Computed values

crystal & symmetry & method & result \\
\hline
triclinic URbH2Br8 & P-1, No. 2 & r2SCAN+rVV10 & H 1s-band center vs. VBM (occupied states) -5.21 eV; bromine 4p occupation number per atom 5.2; Br 4p-band center vs. VBM (occupied states) -1.75 eV \\
monoclinic USrK2Se4 & P2/m, No. 10 & r2SCAN+rVV10 & Se 4p-band center vs. VBM (occupied states) -2.24 eV \\
monoclinic UK2Br2Cl4 & C2/m, No. 12 & r2SCAN+U & Br 4p-band center vs. VBM (occupied states) -1.65 eV; chlorine 3p occupation number per atom 5.4; Cl 3p-band center vs. VBM (occupied states) -2.54 eV \\
orthorhombic Fe3Tl2S4 & Ibam, No. 72 & r2SCAN & S 3p-band center vs. VBM (occupied states) -3.68 eV \\